{"compound": "TiPd₃", "space_group": "I4/mmm, #139", "system": "compare: structure", "method": "BEEF-vdW against the same structure relaxed again", "BEEF-vdW excess energy over the more stable structure reported for the trial [meV per atom]": 36}